Simulation summary

Calculations on an Al–Y defect pair (Al_Si–Y_Hf) in hafnon (hafnium silicate) with PBE0 (remark: the host may rearrange around Al_Si–Y_Hf(+1)) yield a binding energy (positive if they attract) (Al_Si(+1) + Y_Hf(0) → Al_Si–Y_Hf(+1)) of 0.57 eV.
Calculations on HfZr3Pd2 [P4mm] with r2SCAN yield an elastic constant (C11) of 216 GPa, an elastic constant (C12) of 87.6 GPa, an elastic constant (C13) of 110 GPa, an elastic constant (C33) of 158 GPa, an elastic constant (C44) of 65.4 GPa and an elastic constant (C66) of 49.5 GPa.
With r²SCAN+rVV10, we obtain for KLi2AcSb2 [P-3m1] a mean electron mass of 0.65 m_e.
Calculations on Ti4ZnC3 [P63/mmc] with r2SCAN yield a nearest neighbours (Ti–C) of 2.07 Å and a nearest neighbours (Ti–Zn) of 2.87 Å.